First-principles data

At the DFT (r2SCAN) level, Mg2TaN3 (100) in Cmc2_1 shows a surface energy per unit area of 1.33 J/m2.

According to DFT (r2SCAN), Ti3GaN (100) in P4/mbm (8.5 Å thick film) has a surface energy per unit area of 2.25 J/m2.

At the PET-OMat-S+D3(BJ) (machine-learned potential) level, Sr2Mn2SnO8 (110) in C2/m (10.4 Å thick film) shows a surface energy per unit area of 1.00 J/m2.

According to DFT (r2SCAN), Nb15MoO40F (10-1) in C2 (outermost layer O, subsurface Nb (out of NbO), O, O (out of NbO), Nb (out of NbO), O, O (out of NbO), O, Nb (out of NbO), O, O (out of NbO), O and Nb) has a surface energy per unit area of 0.88 J/m2.